Calculated properties

trigonal silver fulminate (AgCNO)
functional: r²SCAN
effective hole mass parallel to the ab plane: 11 mₑ
hole effective mass along the c axis: 2.5 mₑ

Ag2TcCl6 (space group R-3)
functional: r²SCAN+rVV10
effective hole mass parallel to the ab plane: 4.3 mₑ
hole effective mass along the c axis: 3.2 mₑ

Ba3SrSb2O9 (space group P-3m1)
functional: r²SCAN
effective hole mass parallel to the ab plane: 2.3 mₑ
hole effective mass along the c axis: 3.3 mₑ

Aurivillius-phase BaBi2Nb2O9
functional: r²SCAN
effective hole mass parallel to the ab plane: 1.8 mₑ

RbHSeO4 (space group P212121)
functional: r²SCAN
hole effective mass along [100]: 45 mₑ

RbNa2Np2O7 (space group I4/mmm)
functional: r²SCAN
effective hole mass parallel to the ab plane: 11 mₑ

Na4MgNp3N8 (space group R-3m)
functional: r²SCAN
effective hole mass parallel to the ab plane: 16 mₑ
hole effective mass along the c axis: 23 mₑ

CsRb2CdH5 (space group I4/mcm)
functional: r²SCAN
effective hole mass parallel to the ab plane: 1.6 mₑ
hole effective mass along the c axis: 0.69 mₑ

Rb2Li2TiSe4 (space group P42/mcm)
functional: r²SCAN+rVV10
effective hole mass parallel to the ab plane: 1.2 mₑ
hole effective mass along the c axis: 0.80 mₑ

Mn3Cr3V2O16 (space group P1)
functional: r²SCAN+U
hole mass 12° off the (010) normal: 5.1 mₑ
m* of holes at 12° from the a-axis: 8.3 mₑ
hole mass 4° off the c-axis: 20 mₑ

K3CoRh2Se6 (space group C2/m)
functional: r²SCAN
b-axis hole mass mh,b: 1.3 mₑ
hole effective mass along [100]: 1.4 mₑ
mh* (⊥ ab plane): 3.4 mₑ

FeAs2O4 (space group P42/mbc)
functional: r²SCAN+U
hole effective mass along the c axis: 32 mₑ